First-principles data

[r²SCAN] MnCo2GaC in P4/mmm: total spin moment = 0.00 μB/formula unit
[r2SCAN+U] lithium nickel borate (LiNiBO3) in C2/c: total spin moment = 0.00 μB/formula unit
[PBE+U] Gd2ZnPtO6 in P2_1/c (remark: another spin order may be lower): total spin moment = 14.0 μB/formula unit
[r²SCAN] Y2MgPdO5 in Pc: total spin moment = 0.00 μB/formula unit
[r²SCAN] BaFe2P2O8 in P-1: total spin moment = 0.00 μB/formula unit
[HSE06] Ti4NbGa3 in I4/mcm: total spin moment = 3.16 μB/formula unit
[GGA-PBE] YMnFe2Al9 in C2/m (remark: another spin order may be lower): total spin moment = 3.60 μB/formula unit
[HSE06+D3] C13H7NF4 in P-1: total spin moment = 0.00 μB/formula unit
[r²SCAN] Ca2LaF7 in Imm2: total spin moment = 0.00 μB/formula unit
[r²SCAN] BaCrB3O7 in Cmme (remark: another spin order may be lower): total spin moment = 3.0 μB/formula unit
[r²SCAN] hafnium(III) nitride (HfN) in P6_3/mmc: total spin moment = 0.00 μB/formula unit
[r2SCAN+rVV10] TiMnO4 in P2/c (remark: not the ground state): total spin moment = 3.0 μB/formula unit
[HSE06+D3] Bi2ZnTiO6 in Cm: total spin moment = 0.00 μB/formula unit
[r2SCAN+U+rVV10] ScTe2 in Pnma: total spin moment = 0.00 μB/formula unit
[r²SCAN] HfZn4 in I4/m: total spin moment = 0.00 μB/formula unit
[r²SCAN] Sc2Mg2Ag in I4/mmm: total spin moment = 0.00 μB/formula unit
[LDA] MnFe5Cd4 in P4/mmm (remark: another spin order may be lower): total spin moment = 9.47 μB/formula unit
[HLE16] BaMgMnO4 in I4mm: total spin moment = 0.00 μB/formula unit
[r²SCAN] La2FeSiO6 in P-1 (remark: not the ground state): total spin moment = 4.0 μB/formula unit
[PBE0] rubidium tetrafluoridobromate(III) (RbBrF4) in I4/mcm: total spin moment = 0.00 μB/formula unit
[r²SCAN] LaPd2Ga3 in P6/mmm: total spin moment = 0.00 μB/formula unit
[r2SCAN+rVV10] Na2BiSbSe4 in Imma: total spin moment = 0.00 μB/formula unit
[GGA-PBEsol] CsEuGa4H4 in P2/m (remark: another spin order may be lower): total spin moment = 6.71 μB/formula unit
[r2SCAN+rVV10] UBr3F in C2/m: total spin moment = 2.0 μB/formula unit